Calculated properties

Formula	Functional	Remark	Hole injection barrier [eV]
niobium arsenide (001) (I41md) on a zinc metastannate (11-20) (R3c) substrate	r2SCAN+rVV10 with HSE06 band edges	this method failed a lab check: a barrier's change between two metals on one substrate	3.36
Ru3Ag on amorphous HfO2	r2SCAN with HSE06 band edges	a learned potential made the glass; doubtful	3.553
zirconia with a crystalline ScTa metal gate, with 4.5 interfacial O atoms per nm²	r2SCAN with HSE06 band edges	a learned potential made the glass; doubtful	4.319
hafnium oxide with a crystalline MoNb metal gate, with 7 interfacial O atoms per nm²	r2SCAN with HSE06 band edges	a learned potential made the glass; doubtful	3.621